| Compound | Symmetry | Case | Theory | Median mean free path Λ of thermal energy carriers [nm] | Median velocity of the phonons responsible for heat conduction [km/s] | Median phonon lifetime (heat-carrying modes) [ps] |
|---|---|---|---|---|---|---|
| ordered Ba$_{0.8}$Sr$_{0.2}$S | Immm | calculated at 300 K | r2SCAN+rVV10 | 66 | 2.1 | 28 |